DFT results

Q: What does hybrid DFT (HSE06) give for rhombohedral AlSi2P (R3m, rhombohedral)?
A: The unit-cell volume (hexagonal axes) is 245.5 Å³ and the number of formula units Z is 3.